First-principles data

formula; symmetry; method; result
orthorhombic GaZnAuNb; No. 47; r2SCAN meta-GGA; "Nb 4d contribution to N(EF) in states per eV per Nb atom 1.06; Au 5d contribution to N(EF) in states per eV per Au atom 0.13; Zn 3d contribution to N(EF) in states per eV per Zn atom 0.011; Ga 4s contribution to N(EF) in states per eV per Ga atom 0.006; Ga 4p contribution to N(EF) in states per eV per Ga atom 0.096"
tetragonal InAgMg2; No. 123; r2SCAN meta-GGA; "Ag 4d contribution to N(EF) in states per eV per Ag atom 0.027; In 5s contribution to N(EF) in states per eV per In atom 0.12; In 5p contribution to N(EF) in states per eV per In atom 0.39"
orthorhombic InYbCsTe3; No. 63; r2SCAN+rVV10; "Yb 5d contribution to N(EF) in states per eV per Yb atom 0.025; Yb 4f contribution to N(EF) in states per eV per Yb atom 2.94; In 5s contribution to N(EF) in states per eV per In atom 0.13; In 5p contribution to N(EF) in states per eV per In atom 0.042; Te 5s contribution to N(EF) in states per eV per Te atom 0.006; Te 5p contribution to N(EF) in states per eV per Te atom 0.050"
orthorhombic InMg4Ba; No. 63; r2SCAN meta-GGA; "Ba 5d contribution to N(EF) in states per eV per Ba atom 1.16; In 5s contribution to N(EF) in states per eV per In atom 0.024; In 5p contribution to N(EF) in states per eV per In atom 0.65"
orthorhombic SnIn3La2; No. 25; r2SCAN meta-GGA; "La 5d contribution to N(EF) in states per eV per La atom 0.77; La 4f contribution to N(EF) in states per eV per La atom 0.080; In 5s contribution to N(EF) in states per eV per In atom 0.032; In 5p contribution to N(EF) in states per eV per In atom 0.18; Sn 5s contribution to N(EF) in states per eV per Sn atom 0.028; Sn 5p contribution to N(EF) in states per eV per Sn atom 0.12"
monoclinic BiIn2La8; No. 12; r2SCAN meta-GGA; "La 5d contribution to N(EF) in states per eV per La atom 1.11; La 4f contribution to N(EF) in states per eV per La atom 0.13; In 5s contribution to N(EF) in states per eV per In atom 0.042; In 5p contribution to N(EF) in states per eV per In atom 0.39; Bi 6s contribution to N(EF) in states per eV per Bi atom 0.040; Bi 6p contribution to N(EF) in states per eV per Bi atom 0.20"
monoclinic Al2Au4Cu3; No. 12; r2SCAN meta-GGA; "Cu 3d contribution to N(EF) in states per eV per Cu atom 0.089; Au 5d contribution to N(EF) in states per eV per Au atom 0.080; Al 3p contribution to N(EF) in states per eV per Al atom 0.34"
orthorhombic NiLaSi2; No. 65; r2SCAN meta-GGA; "La 5d contribution to N(EF) in states per eV per La atom 0.54; La 4f contribution to N(EF) in states per eV per La atom 0.072; Ni 3d contribution to N(EF) in states per eV per Ni atom 0.64; Si 3p contribution to N(EF) in states per eV per Si atom 0.23"
La3Mg2Ga9; Immm; r2SCAN meta-GGA; "La 5d contribution to N(EF) in states per eV per La atom 0.55; La 4f contribution to N(EF) in states per eV per La atom 0.075; Ga 4s contribution to N(EF) in states per eV per Ga atom 0.038; Ga 4p contribution to N(EF) in states per eV per Ga atom 0.17"
rhombohedral SnPt6La2B; No. 166; r2SCAN meta-GGA; "La 5d contribution to N(EF) in states per eV per La atom 0.49; La 4f contribution to N(EF) in states per eV per La atom 0.074; Pt 5d contribution to N(EF) in states per eV per Pt atom 0.33; Sn 5s contribution to N(EF) in states per eV per Sn atom 0.024; Sn 5p contribution to N(EF) in states per eV per Sn atom 0.86; B 2p contribution to N(EF) in states per eV per B atom 0.20"
cubic Al20Cr2Yb; No. 227; r2SCAN meta-GGA; "Yb 5d contribution to N(EF) in states per eV per Yb atom 0.34; Yb 4f contribution to N(EF) in states per eV per Yb atom 0.47; Cr 3d contribution to N(EF) in states per eV per Cr atom 0.87; Al 3p contribution to N(EF) in states per eV per Al atom 0.19"
tetragonal AlZrSc2; No. 139; r2SCAN meta-GGA; "Sc 3d contribution to N(EF) in states per eV per Sc atom 1.07; Zr 4d contribution to N(EF) in states per eV per Zr atom 1.31; Al 3p contribution to N(EF) in states per eV per Al atom 0.25"
orthorhombic Ru4Ta3Ge; No. 47; r2SCAN meta-GGA; "Ta 5d contribution to N(EF) in states per eV per Ta atom 0.73; Ru 4d contribution to N(EF) in states per eV per Ru atom 0.62; Ge 4s contribution to N(EF) in states per eV per Ge atom 0.12; Ge 4p contribution to N(EF) in states per eV per Ge atom 0.15"
tetragonal Al5Mn2Y; No. 139; r2SCAN meta-GGA; "Y 4d contribution to N(EF) in states per eV per Y atom 0.38; Mn 3d contribution to N(EF) in states per eV per Mn atom 0.53; Al 3p contribution to N(EF) in states per eV per Al atom 0.16"
monoclinic MoNb6Ta3; No. 11; r2SCAN meta-GGA; "Ta 5d contribution to N(EF) in states per eV per Ta atom 1.04; Nb 4d contribution to N(EF) in states per eV per Nb atom 1.03; Mo 4d contribution to N(EF) in states per eV per Mo atom 0.67"
Hf6ZrTi2; P6/mmm; r2SCAN meta-GGA; "Hf 5d contribution to N(EF) in states per eV per Hf atom 0.56; Zr 4d contribution to N(EF) in states per eV per Zr atom 0.61; Ti 3d contribution to N(EF) in states per eV per Ti atom 0.72"
monoclinic GaZnRh; No. 12; r2SCAN meta-GGA; "Rh 4d contribution to N(EF) in states per eV per Rh atom 0.39; Zn 3d contribution to N(EF) in states per eV per Zn atom 0.012; Ga 4s contribution to N(EF) in states per eV per Ga atom 0.088; Ga 4p contribution to N(EF) in states per eV per Ga atom 0.26"
monoclinic Rh3Ag2O8; No. 12; r2SCAN meta-GGA; "Ag 4d contribution to N(EF) in states per eV per Ag atom 0.48; Rh 4d contribution to N(EF) in states per eV per Rh atom 0.95; O 2p contribution to N(EF) in states per eV per O atom 0.40"
monoclinic ZnRhLa; No. 12; r2SCAN meta-GGA; "La 5d contribution to N(EF) in states per eV per La atom 0.72; La 4f contribution to N(EF) in states per eV per La atom 0.090; Rh 4d contribution to N(EF) in states per eV per Rh atom 0.32; Zn 3d contribution to N(EF) in states per eV per Zn atom 0.010"
tetragonal Au2Ni; No. 139; r2SCAN meta-GGA; "Ni 3d contribution to N(EF) in states per eV per Ni atom 0.96; Au 5d contribution to N(EF) in states per eV per Au atom 0.10"
trigonal NiPo2; No. 164; r2SCAN+rVV10; "Ni 3d contribution to N(EF) in states per eV per Ni atom 0.52; Po 6p contribution to N(EF) in states per eV per Po atom 0.52"
tetragonal Zn7PdSr2; No. 115; r2SCAN meta-GGA; "Sr 4d contribution to N(EF) in states per eV per Sr atom 0.83; Pd 4d contribution to N(EF) in states per eV per Pd atom 0.17; Zn 3d contribution to N(EF) in states per eV per Zn atom 0.007"
Sc4PtAu3; Pmm2; r2SCAN meta-GGA; "Sc 3d contribution to N(EF) in states per eV per Sc atom 0.99; Pt 5d contribution to N(EF) in states per eV per Pt atom 0.10; Au 5d contribution to N(EF) in states per eV per Au atom 0.047"
Ca2Rh5AlB2; P4/mbm; r2SCAN meta-GGA; "Ca 3d contribution to N(EF) in states per eV per Ca atom 0.13; Rh 4d contribution to N(EF) in states per eV per Rh atom 0.32; Al 3p contribution to N(EF) in states per eV per Al atom 0.27; B 2p contribution to N(EF) in states per eV per B atom 0.20"